Calculated properties

- SnPbO2 in Pma2, No. 28: LDA unit cell volume (8 atoms) 139.7 Å³
- NbScO4 in C2/m, No. 12: PBEsol unit cell volume (Z = 4) 325.7 Å³, volume per atom 13.57 Å³
- Zr4ZnC2Bi in P-6m2: MACE-MPA-0 (machine-learned potential) unit cell volume (Z = 1) 143.8 Å³, volume per atom 17.97 Å³
- Al6Zn2Sc3Hf in R3m, No. 160: PET-OMAD-S (machine-learned potential) unit cell volume (hexagonal axes) 615.5 Å³, number of atoms in the cell 36, volume per atom 17.10 Å³
- ZnLa in Pm-3m, No. 221: LDA unit cell volume (2 atoms) 48.39 Å³
- MoVCl6 in P-31m, No. 162: rVV10 unit cell volume 188.7 Å³, number of atoms in the cell 8
- HfGdLiO4 in P4122, No. 91: r2SCAN unit cell volume 404.3 Å³, number of formula units Z 4, volume per atom 14.44 Å³
- Y3Ba2Li2H12 in I4mm, No. 107: r2SCAN unit cell volume 464.7 Å³, number of formula units Z 2
- BiAuO2 in P4mm, No. 99: PBE unit cell volume 66.04 Å³, number of formula units Z 1
- Mg2Fr4SeS3 in Cm, No. 8: PBEsol unit cell volume 694.1 Å³, number of formula units Z 2
- CdZnGeSiAs4 in I-4, No. 82: HSE06 unit cell volume 374.8 Å³, number of formula units Z 2
- PtNiLa2 in Amm2, No. 38: r2SCAN unit cell volume 193.3 Å³, number of atoms in the cell 8, volume per atom 24.16 Å³
- BaCsF3 in Pnma, No. 62: r2SCAN unit cell volume (20 atoms) 492.8 Å³, volume per atom 24.64 Å³
- VO3 in R-3m, No. 166: PBEsol (remark: doubtful) unit cell volume (hexagonal axes, Z = 3) 146.6 Å³
- Hg3CdTe4 in P-43m, No. 215: PET-OMat-S (machine-learned potential) unit cell volume 295.2 Å³, number of formula units Z 1, volume per atom 36.90 Å³
- GaSiO3 in C2/c: r2SCAN unit cell volume (40 atoms) 446.8 Å³
- Ta5Sr2O9 in P4/mmm, No. 123: r2SCAN unit cell volume 205.9 Å³, number of atoms in the cell 16
- YCo2Ge in Pnma: r2SCAN unit cell volume (16 atoms) 258.2 Å³
- ordered YGe0.5Si0.5 in Amm2, No. 38: r2SCAN unit cell volume (8 atoms) 177.7 Å³
- Ir3Ni in Pm-3m, No. 221: MACE-MPA-0 (machine-learned potential) unit cell volume (Z = 1) 55.19 Å³
- Sn3O4 in P21/c, No. 14: rVV10 unit cell volume 241.1 Å³, number of atoms in the cell 14, volume per atom 17.22 Å³
- PtPd3S4 in P42/m, No. 84: r2SCAN unit cell volume (16 atoms) 277.0 Å³, volume per atom 17.31 Å³
- IrLu3O in R-3c, No. 167: r2SCAN unit cell volume (hexagonal axes, Z = 6) 560.6 Å³
- SnAlPd4Mn2 in R-3m, No. 166: r2SCAN unit cell volume (hexagonal axes) 370.6 Å³, number of atoms in the cell 24